Rb2Cu3NiF12 (space group C2); r2SCAN+U; energy above hull: 0.0 meV/atom; density: 4.16 g/cm³
Rb2NaBAs2 (space group C2/m); r2SCAN+SOC; valence spin splitting: 0.00 meV; valence spin splitting coefficient α: 0.00 eV Å; conduction spin splitting: 0.00 meV; conduction spin splitting coefficient α: 0.00 eV Å